Hf5Mn4Co [P4/mmm, tetragonal] by DFT (LDA) -> total magnetic moment 1.74 μB per formula unit
Hg3Mn4S3Te4 [R3m, rhombohedral] by DFT-PBEsol (remark: another spin order may be lower) -> total magnetic moment 19.48 μB per formula unit
Cu2O3 (copper(III) oxide) [R-3c, rhombohedral] by r²SCAN+U -> total magnetic moment 0.00 μB per formula unit
La2CuN3 [Immm, orthorhombic] by DFT-HSE06 -> total magnetic moment 0.30 μB per formula unit
ScMoNi6 [Pmm2, orthorhombic] by DFT-r2SCAN -> total magnetic moment 0.00 μB per formula unit
MgMoO4 [F-43m] by DFT-HSE06 -> total magnetic moment 0.00 μB per formula unit
Cu2WO5 [C2/m] by DFT-r2SCAN -> total magnetic moment 0.00 μB per formula unit
Zn(OH)F [Pmn21] by r²SCAN+rVV10 -> total magnetic moment 0.00 μB per formula unit
Cs2SnO12H6 [P-3] by r²SCAN+rVV10 -> total magnetic moment 0.00 μB per formula unit
KScSeS [R3m, rhombohedral] by r²SCAN+rVV10 -> total magnetic moment 0.00 μB per formula unit
Cu2Co2Pd12S7 [P-43m] by DFT-r2SCAN (remark: the magnetic order is undecided) -> total magnetic moment 0.00 μB per formula unit
NdAgSeTe [R-3m, rhombohedral] by PBEsol+SOC (remark: another spin order may be lower) -> total magnetic moment 2.96 μB per formula unit
CsAs4O6Cl [P6/mmm, hexagonal] by vdW-DF3-opt2 -> total magnetic moment 0.00 μB per formula unit
ScCuSn [Pnma, orthorhombic] by DFT-PBEsol -> total magnetic moment 0.00 μB per formula unit
BiSe (bismuth monoselenide) [C2/m, monoclinic] by HSE06+D3 -> total magnetic moment 0.00 μB per formula unit
LaLuTe3 [Fddd] by r²SCAN+rVV10 -> total magnetic moment 0.00 μB per formula unit
Ti6IrZn [Pm-3, cubic] by DFT-r2SCAN (remark: the magnetic order is undecided) -> total magnetic moment 3.69 μB per formula unit
CdI2-type vanadium diiodide [P-3m1, trigonal] by r²SCAN+U+rVV10 -> total magnetic moment 0.00 μB per formula unit
KMnF2Cl2 [P4/mmm, tetragonal] by DFT-PBEsol -> total magnetic moment 4.00 μB per formula unit
CuNi2O3 [P-3m1, trigonal] by DFT-PBE (remark: another spin order may be lower) -> total magnetic moment 2.99 μB per formula unit
Co3Ni [P63/mmc] by DFT-PBEsol -> total magnetic moment 5.44 μB per formula unit
Cs2GeOSe2 [C2/m, monoclinic] by r²SCAN+rVV10 -> total magnetic moment 0.00 μB per formula unit
Y7InTa24N48 [Cm, monoclinic] by r²SCANh -> total magnetic moment 0.00 μB per formula unit
La2RuSn2 [C2/m] by DFT-r2SCAN -> total magnetic moment 0.43 μB per formula unit
Na5Pb2H [Immm, orthorhombic] by DFT-r2SCAN -> total magnetic moment 0.00 μB per formula unit
Pt2Te3 [P21/m, monoclinic] by optB86b-vdW -> total magnetic moment 0.00 μB per formula unit
MgTiPt2 [P4/mmm] by SCAN+rVV10 (remark: other calculations of this phase find no net moment) -> total magnetic moment 0.56 μB per formula unit
NiC (nickel monocarbide) [R-3m, rhombohedral] by r²SCAN+rVV10 (remark: the magnetic order is undecided) -> total magnetic moment 0.7 μB per formula unit
BiSc3O6 [P21/m, monoclinic] by r²SCAN+rVV10 -> total magnetic moment 0.00 μB per formula unit
ScTi2N3 [P63/mmc, hexagonal] by DFT-r2SCAN -> total magnetic moment 0.00 μB per formula unit
WIrB4 [P-6m2, hexagonal] by DFT-r2SCAN -> total magnetic moment 0.00 μB per formula unit
HgZn15Ga2Al2S16Cl12 [P2, monoclinic] by r²SCAN+rVV10 -> total magnetic moment 0.00 μB per formula unit